Calculated properties

SrMgCu2Ge2 (P-3m1) was studied in r2SCAN, where its mean atoms-in-molecules (AIM) charge on Sr equals 1.36 e, its mean atoms-in-molecules (AIM) charge on Mg equals 1.62 e, its mean atoms-in-molecules (AIM) charge on Cu equals -0.50 e and its mean atoms-in-molecules (AIM) charge on Ge equals -0.99 e.
Within r2SCAN+rVV10, the AgNO2 (100) surface (No. 44) (terminated by AgNO2 over AgNO2, from the bulk band edges) is found to have an E_vac − E_VBM of 5.72 eV.
TaNbCo4 (No. 216) was studied in PBEsol, where its N(E) within ~0.2 eV of EF equals 1.544 states/eV per atom.
Within r2SCAN+rVV10, the Cs3AsTe3 (010) surface (No. 15) is found to have a surface energy γ of 0.24 J/m².
BaCd2SbAs (No. 156) was studied in r2SCAN+rVV10, where its average volume of barium atoms by Bader partitioning equals 28.1 Å^3, its average volume of cadmium atoms by Bader partitioning equals 23.8 Å^3, its average volume of antimony atoms by Bader partitioning equals 39.2 Å^3 and its average volume of arsenic atoms by Bader partitioning equals 33.5 Å^3.
Within HSE06 + spin-orbit coupling, conduction electrons in Sr6Mg7H26 (No. 12) is found to have a peak relaxation-time-normalized power factor at room temperature of 9.0 ×10¹⁰ W/(m K² s), a peak relaxation-time-normalized power factor at 600 K of 16 ×10¹⁰ W/(m K² s) and a peak relaxation-time-normalized power factor at 900 K of 21 ×10¹⁰ W/(m K² s).
O3-LiMoO2 (at 4 GPa) was studied in HSE12s, where its softest optical mode frequency at q = 0 (negative if unstable) equals 281.6 cm-1.
Within HSE06, AuPdSn (No. 129) (at the lattice parameters of AuInSn) (remark: doubtful: a control may not isolate what it is meant to, or may not be quite as described) is found to have a N(E) within ~0.2 eV of EF of 0.477 states/eV per atom.
LaCoSb (No. 109) (at the lattice parameters of LaCoAs) was studied in r2SCAN, where its average nearest-neighbor distance equals 2.601 Å and its average of the 3 shortest interatomic distances from the Sb site equals 2.375 Å.
Within r2SCAN+U, YCrSeO6 (No. 163) is found to have an E(VB) − E(VB−1) in the spin channel of the valence-band maximum of 0.00 eV.
Within r2SCAN+rVV10 with HSE06 band edges, a cubic AlAs(110)/cubic In2O3(110) stack is found to have a barrier height for holes going from AlAs to In2O3 of 2.39 eV and a barrier height for electrons going from In2O3 to AlAs of 1.77 eV.
Within r2SCAN, Fe3Rh2Ir4 (No. 12) is found to have a Vzz at the Rh nucleus of -1.59 ×10²¹ V/m².